Simulation summary

NNbO2Sr [Ima2] by r2SCAN (remark: has imaginary modes) => electronic permittivity 8.19, refractive index 2.86, birefringence 1.036, reflectance below the gap 0.233, electronic polarisability 11.1 Å³ per formula unit, highest polar longitudinal frequency 976 cm-1